Computed values

1. CsCl-type InLa: DFT-PBEsol conventional cell volume (Z = 1) 59.11 Å³
2. TaMo₆ [I4/mmm, tetragonal]: DFT-r2SCAN conventional cell volume 222.9 Å³, number of formula units Z 2
3. LaRh₂NiB [P4/mmm, tetragonal]: DFT-r2SCAN conventional cell volume (5 atoms) 74.14 Å³, volume per atom 14.83 Å³
4. ScSCl [R3m, rhombohedral]: r²SCAN+D3(BJ) conventional cell volume (hexagonal axes) 255.4 Å³, number of formula units Z 3
5. CsSmS₂ [P6₃/mmc, hexagonal]: r²SCAN+rVV10 conventional cell volume (8 atoms) 238.8 Å³, volume per atom 29.85 Å³
6. MgMnS2 [Pmma]: r²SCAN+rVV10 conventional cell volume 138.3 Å³, number of formula units Z 2
7. In2ClI [Amm2]: DFT (LDA) conventional cell volume 243.3 Å³, number of formula units Z 2
8. RhCuAl₄ [I422, tetragonal]: MACE-MPA-0 (machine-learned potential) conventional cell volume 182.8 Å³, number of atoms in the cell 12
9. CoPtGeSi [Pmn21]: SevenNet-0 (machine-learned potential) conventional cell volume (8 atoms) 113.9 Å³
10. Cs₄La₃NpS₈ [R-3m, rhombohedral]: r²SCAN+rVV10 conventional cell volume (hexagonal axes, Z = 3) 1528 Å³
11. Pd₅PbGe [P4/mmm, tetragonal]: DFT (LDA) conventional cell volume 110.6 Å³, number of formula units Z 1
12. In₆P₃As₂Sb [P1, triclinic]: DFT-PBEsol (remark: doubtful: it relaxed to a cell whose proportions differ from the given one's by over 8%) conventional cell volume (Z = 1) 332.9 Å³